DFT results

According to r²SCAN+rVV10, Y3SiTe2 (space group Immm) has an elastic constant (C44) of 31.6 GPa, an elastic constant (C55) of 66.1 GPa and an elastic constant (C66) of 30.2 GPa. At the r²SCAN+rVV10 level, As4Sr3 (space group Fdd2, no. 43) shows an elastic constant (C44) of 26.4 GPa, an elastic constant (C55) of 21.9 GPa and an elastic constant (C66) of 29.7 GPa. At the r2SCAN level, InMnS3Zr (space group Cmcm, no. 63) shows an elastic constant (C11) of 79.0 GPa, an elastic constant (C12) of 8.9 GPa, an elastic constant (C13) of 23.2 GPa, an elastic constant (C22) of 34.8 GPa, an elastic constant (C23) of 18.6 GPa and an elastic constant (C33) of 145 GPa. According to r2SCAN, manganese (Mn) (space group C2/m, no. 12) has an elastic constant (C44) of 58.2 GPa, an elastic constant (C55) of 43.9 GPa, an elastic constant (C66) of 61.5 GPa, an elastic constant (C15) of -23.1 GPa, an elastic constant (C25) of 39.3 GPa and an elastic constant (C35) of -10.5 GPa. At the r2SCAN level, N3Y2Zr2 (space group C2/m, no. 12) shows an elastic constant (C46) of 3.2 GPa. According to r2SCAN, Ti2MnRh3 (space group Cmmm) has an elastic constant (C11) of 267 GPa, an elastic constant (C12) of 122 GPa, an elastic constant (C13) of 184 GPa, an elastic constant (C22) of 275 GPa, an elastic constant (C23) of 186 GPa and an elastic constant (C33) of 247 GPa. According to r2SCAN, InS4ScZn (space group Imma, no. 74) has an elastic constant (C44) of 44.1 GPa, an elastic constant (C55) of 40.5 GPa and an elastic constant (C66) of 22.5 GPa. At the r2SCAN level, Ti2Rh5Sn (space group Pbam) shows an elastic constant (C44) of 138 GPa, an elastic constant (C55) of 143 GPa and an elastic constant (C66) of 76.4 GPa. According to r²SCAN+rVV10, AgPSe4 (space group P-1, no. 2) has an elastic constant (C44) of 13.3 GPa, an elastic constant (C55) of 12.0 GPa, an elastic constant (C66) of 11.5 GPa, an elastic constant (C14) of 8.8 GPa, an elastic constant (C15) of -7.1 GPa and an elastic constant (C16) of -7.2 GPa. At the r²SCAN+rVV10 level, HfP2Se6 (space group R3, no. 146) shows an elastic constant (C15) of 2.6 GPa. According to r²SCAN+U, SrV4O10 (space group P-1) has an elastic constant (C11) of 195 GPa, an elastic constant (C12) of 99.1 GPa, an elastic constant (C13) of 60.8 GPa, an elastic constant (C22) of 255 GPa, an elastic constant (C23) of 68.4 GPa and an elastic constant (C33) of 105 GPa. According to r2SCAN, Li3O6Rh2Sc (space group C2/m, no. 12) has an elastic constant (C44) of 38.8 GPa, an elastic constant (C55) of 67.4 GPa, an elastic constant (C66) of 68.0 GPa, an elastic constant (C15) of 5.1 GPa, an elastic constant (C25) of 13.2 GPa and an elastic constant (C35) of 17.5 GPa. At the r2SCAN level, CaLaO6SbSr (space group Pc, no. 7) shows an elastic constant (C44) of 73.4 GPa, an elastic constant (C55) of 63.3 GPa, an elastic constant (C66) of 70.7 GPa, an elastic constant (C15) of -1.1 GPa, an elastic constant (C25) of 10.9 GPa and an elastic constant (C35) of -14.1 GPa. According to r²SCAN+U, MnBO3 (space group C2/c) has an elastic constant (C11) of 277 GPa, an elastic constant (C12) of 122 GPa, an elastic constant (C13) of 88.6 GPa, an elastic constant (C22) of 437 GPa, an elastic constant (C23) of 103 GPa and an elastic constant (C33) of 217 GPa. According to r2SCAN, strontium zinc oxysulfide (SrZnOS) (space group Pnma, no. 62) has an elastic constant (C44) of 42.9 GPa, an elastic constant (C55) of 28.6 GPa and an elastic constant (C66) of 20.2 GPa. According to r2SCAN, CaMg6Zn2 (space group P4/mmm, no. 123) has an elastic constant (C11) of 46.5 GPa, an elastic constant (C12) of 39.6 GPa, an elastic constant (C13) of 35.8 GPa, an elastic constant (C33) of 57.8 GPa, an elastic constant (C44) of 30.7 GPa and an elastic constant (C66) of 37.0 GPa. According to r²SCAN+rVV10 and r²SCAN, In2S6Zn3 (space group P3m1, no. 156) has an elastic constant (C11) of 113 GPa, an elastic constant (C12) of 51.5 GPa, an elastic constant (C13) of 44.4 GPa, an elastic constant (C33) of 106 GPa, an elastic constant (C44) of 18.6 GPa and an elastic constant (C14) of -1.7 GPa. According to r2SCAN, Fe4PdTi (space group F-43m, no. 216) has an elastic constant (C11) of 246 GPa, an elastic constant (C12) of 115 GPa and an elastic constant (C44) of 88.6 GPa. According to r2SCAN, Heusler LiNi2Sn has an elastic constant (C11) of 130 GPa, an elastic constant (C12) of 120 GPa and an elastic constant (C44) of 78.2 GPa. According to r2SCAN, MgPt5Al2 (space group I4/mmm) has an elastic constant (C11) of 283 GPa, an elastic constant (C12) of 153 GPa, an elastic constant (C13) of 160 GPa, an elastic constant (C33) of 261 GPa, an elastic constant (C44) of 89.6 GPa and an elastic constant (C66) of 109 GPa. According to r2SCAN, Ga2S2Se2Zn (space group C2, no. 5) has an elastic constant (C46) of 0.1 GPa. According to r2SCAN, Y3Pd4Zn4 (space group Immm) has an elastic constant (C44) of 19.2 GPa, an elastic constant (C55) of 5.7 GPa and an elastic constant (C66) of 53.4 GPa. According to r2SCAN, Sc3Ru4Sn (space group R-3m) has an elastic constant (C11) of 258 GPa, an elastic constant (C12) of 121 GPa, an elastic constant (C13) of 119 GPa, an elastic constant (C33) of 259 GPa, an elastic constant (C44) of 79.6 GPa and an elastic constant (C14) of 8.0 GPa. According to r2SCAN, As2BaO8Ti (space group C2/m, no. 12) has an elastic constant (C44) of 43.9 GPa, an elastic constant (C55) of 37.8 GPa, an elastic constant (C66) of 43.3 GPa, an elastic constant (C15) of -17.6 GPa, an elastic constant (C25) of -16.6 GPa and an elastic constant (C35) of -14.1 GPa.